Calculated properties

Ga5ScN6 (space group R3) by r2SCAN -> conventional cell volume (hexagonal axes) 426.3 Å³, number of atoms in the cell 36
MoGeSi (space group Fdd2) by r²SCAN+rVV10 -> conventional cell volume (24 atoms) 338.6 Å³
Cd4Hg2S4TeSe (space group P1) by LDA -> conventional cell volume 316.5 Å³, number of atoms in the cell 12, volume per atom 26.38 Å³
Mg2Zn4S5Te (space group P3) by r²SCANh+SOC -> conventional cell volume 263.2 Å³, number of atoms in the cell 12